Calculated properties

compound  space group  theory  remark  result
intermetallic ZrTi2Ru  No. 129  r2SCAN meta-GGA  -  net moment 0.00 μB/formula unit
terbium iron nickel carbide Tb2FeNiC2  No. 132  r2SCAN meta-GGA  4f moments left out  magnetic moment per formula unit 0.00 μB